DFT results

Crystal & Symmetry & Theory & Energy of formation [eV/atom] \\
\hline
TlCuPu$_{2}$Se$_{4}$ (thallium copper plutonium selenide) & Cmcm, No. 63 & r2SCAN+rVV10 & -1.34 \\
SrSn2As2 & R-3m & DFT (r2SCAN) & -0.63 \\
Mg$_{31}$VO$_{32}$ (magnesium vanadium oxide) & Pm$\bar{3}$m, No. 221 & r2SCAN0 & -3.01 \\
Cd4HgS2Te2Se & Cm & DFT (PBEsol) & -0.42 \\